Computed values

Compound, Symmetry, Functional, Result
MgCd3Sc6Ag2, I4mm, DFT-PBEsol, cell volume V 497.0 Å³; number of formula units Z 2
orthorhombic Ba2ScNbO6, "Pmm2, No. 25", CHGNet 0.3.0 (machine-learned potential), cell volume V 146.1 Å³; number of atoms in the cell 10
Ca3ScAu4, P4/mmm, DFT-r2SCAN, cell volume V 178.6 Å³; number of atoms in the cell 8
cubic SmZrPt6, "Fm-3m, No. 225", DFT-r2SCAN, cell volume V (Z = 4) 542.1 Å³
trigonal La2Ag2SiAl, "P3m1, No. 156", BEEF-vdW, cell volume V 149.7 Å³; number of atoms in the cell 6
CsLu7Se11, Cmce, r²SCAN+D4, cell volume V (152 atoms) 4283 Å³
monoclinic P8Se3S, "Cm, No. 8", vdW-DF3-opt2, cell volume V 496.4 Å³; number of formula units Z 2
orthorhombic La2AlGe, "Amm2, No. 38", DFT-r2SCAN, cell volume V 225.7 Å³; number of formula units Z 2
monoclinic RbNaPbO3, "C2/c, No. 15", DFT-r2SCAN, cell volume V 414.0 Å³; number of atoms in the cell 24
ilmenite-type ZnSiO3, R-3, SOGGA, "cell volume V (hexagonal axes, 30 atoms) 269.5 Å³; volume per atom 8.982 Å³"
monoclinic PtV2Te6, "C2/m, No. 12", rVV10, cell volume V 485.5 Å³; number of formula units Z 2; volume per atom 26.97 Å³
tetragonal Au3TaTe4, "P-42m, No. 111", DFT-r2SCAN, cell volume V 231.0 Å³; number of formula units Z 1; volume per atom 28.87 Å³